Calculated properties

r²SCAN gives scheelite-type KTcO4 (evaluated at temperature T = 300 K) a median lifetime (heat carriers) of 3.2 ps.